When V2Ga3Al4 [C2/m] is calculated with r2SCAN, the elastic constant (C11) is 220 GPa, the elastic constant (C12) is 68.2 GPa, the elastic constant (C13) is 65.5 GPa, the elastic constant (C22) is 213 GPa, the elastic constant (C23) is 88.7 GPa and the elastic constant (C33) is 220 GPa.
When NiRhPd4 [C2/m] is calculated with r2SCAN, the elastic constant (C11) is 304 GPa, the elastic constant (C12) is 104 GPa, the elastic constant (C13) is 153 GPa, the elastic constant (C22) is 301 GPa, the elastic constant (C23) is 161 GPa and the elastic constant (C33) is 254 GPa.